alpha-diindium triselenide (P63mc) | the RPA on a reaction (on r²SCAN's orbitals, with some energies from r²SCAN+rVV10) (remark: with the correction of another form of a product) | RPA energy release (−ΔE) for the O2 uptake reaction: 4.07 eV per molecule